hybrid DFT (HSE06) run on CdS in P63mc finished: electronic permittivity = 5.14, refractive index = 2.27, birefringence = 0.004, reflectance below the gap = 0.150, electronic polarisability = 6.93 Å³ per formula unit [experimental value: CdS (hexagonal, P63mc): size of the birefringence 0.023 (at 589 nm); CdS (wurtzite, P63mc): electronic permittivity 5.32 (298 K), refractive index 2.529]
r2SCAN, against HSE06's band edges run on hexagonal KZnP in P6₃/mmc, no. 194, zinc-site copper finished: defect's acceptor level, above the valence-band top = 0.58 eV, defect's deepest level, from the nearer band edge = 0.58 eV